Calculated properties

intermetallic SrAg8Al4 (No. 139) by r²SCAN => volume 18 Å^3/atom
strontium scandium aluminum oxide Sr6Sc2Al4O15 (No. 5), Li_Sr defect, on the 4c site with fractional coordinates (0.17, 0.53, 0.5) by HSE => (−/+) transition level above the valence band 0.91 eV, (−/+) transition level below the conduction band 4.87 eV
iron indium oxide FeInO3 (No. 148) by r2SCAN+U shifted to the HSE06 gap => refractive index perpendicular to the c axis at 589 nm 2.23, refractive index n in the crystallographic c direction at λ = 589 nm 2.17
RbK2PuI6 (R3) by r2SCAN+rVV10 => volume 48 Å^3/atom
intermetallic SrGa (No. 62) by r²SCAN => electric field gradient (EFG) Vzz at strontium nuclei 4.80 ×10²¹ V/m², quadrupole asymmetry parameter for strontium 0.87, absolute value of eQV_zz/h at the strontium nucleus 35.4 MHz, highest pure quadrupole resonance frequency of strontium 5.52 MHz, electric field gradient (EFG) Vzz at gallium nuclei -3.41 ×10²¹ V/m², quadrupole asymmetry parameter for gallium 0.99
barium palladium arsenide Ba3PdAs2 (No. 62), temperature: 300 by Boltzmann equation in PET-MAD, on a structure that the potential relaxed and DFT didn't => MLIP-BTE ⟨κ_lat⟩ at 300 K 0.59 W m-1 K-1, lattice thermal conductivity along the most conductive direction at 300 K from the Boltzmann transport equation with a machine-learned potential 0.69 W m-1 K-1, lattice thermal conductivity along the least conductive direction at 300 K (BTE, machine-learned potential) 0.53 W m-1 K-1, lattice thermal conductivity anisotropy ratio κ_max/κ_min at 300 K (BTE, machine-learned potential) 1.29, direction-averaged LTC in the isotopically pure limit at 300 K (MLP-based phonon BTE) 0.59 W m-1 K-1, average fractional linewidth Γ/ω at T = 300 K from the phonon BTE with an ML potential 7.73 %
intermetallic Nb10SnPb (No. 12), -2.25% uniaxial deformation along [100] by r²SCAN => lowest zone-center optical phonon frequency (negative if imaginary) 61.07 1/cm
intermetallic BaCu4Zn9 (No. 140) by r²SCAN => plasma frequency ωp 4.15 eV, root-mean-square Fermi velocity 4.96 ×10⁵ m/s, ρ0λ product 15.5 ×10⁻¹⁶ Ω m², minimum unscreened plasma frequency 3.91 eV, maximum plasma frequency 4.26 eV, resistivity–mean free path product along the best axis 15.2 ×10⁻¹⁶ Ω m²
intermetallic Mo2CoNi6 (No. 12) by r²SCAN => dNN(Mo–Ni) 2.49 angstrom, dNN(Co–Ni) 2.51 angstrom, dNN(Mo–Co) 2.51 angstrom, dNN(Ni–Ni) 2.51 angstrom
magnesium germanide (Mg2Ge) (No. 129) by HSE => calculated E_gap 0.0 eV; vs measured: Mg2Ge (antifluorite, Fm-3m): band gap = 0.54 eV (298 K)
MnAl2I2Br6 (No. 12) by r2SCAN+U+rVV10 shifted to the HSE06 gap => refractive index in the long-wavelength limit 1.87, optical dielectric constant 3.48, refractive index at a wavelength of 589 nm 1.91, birefringence in the long-wavelength limit 0.094, optical anisotropy Δn (589 nm) 0.108, Abbe no. 28
Ba2GeSe2S2 (No. 11), electron transport by r2SCAN with spin–orbit coupling => maximum PF/τ at 300 K 4.4 ×10¹⁰ W/(m K² s), maximum PF/τ at 600 K 12 ×10¹⁰ W/(m K² s), maximum PF/τ at 900 K 19 ×10¹⁰ W/(m K² s)
MgCuSi2P4 (I-4) by r²SCAN => site-projected magnetic moment of Cu 0.09 μ_B, site-projected magnetic moment of P 0.03 μ_B
hexagonal Ti5Si3(10-10)/columbite MgNb2O6(110) contact by r2SCAN+rVV10 with HSE06 band edges (remark: this method failed a lab check: a barrier's change between two metals on one substrate) => n-type Schottky barrier 0.549 eV, p-type Schottky barrier 4.63 eV
Rh2Si/Si(111), with interfacial Y by r2SCAN with HSE06 band edges (remark: this method failed its lab check) => n-type Schottky barrier 0.51 eV, p-type Schottky barrier 0.61 eV
monolayer α-In2Se3 (tetrahedral In down) on HfTe2 by r2SCAN+rVV10 => work of adhesion W_adh for rigid separation 0.263 J/m², interlayer spacing at the contact 3.316 angstrom, contact work function 4.880 eV, VL shift on addition of the two-dimensional layer 1.364 eV